Hf1 N4 Nb4 O8 Ti1 in C2/m by HSE06 → unit cell volume (72 atoms) 960.5 Å³, volume per atom 13.34 Å³